δ-LiV2O5 in Cmcm by AM05 → volume of the conventional unit cell (Z = 4) 403.4 Å³
rhombohedral Sr₂Ni₅Ge₃ in R-3m by r2SCAN+rVV10 → volume of the conventional unit cell (hexagonal axes) 520.2 Å³, number of atoms in the cell 30
monoclinic V₂CuGa in P2₁/m by HSE → volume of the conventional unit cell 105.6 Å³, number of formula units Z 2
TiTaAl4 in Cmcm by MACE-MPA-0 (machine-learned potential) → volume of the conventional unit cell (Z = 4) 379.2 Å³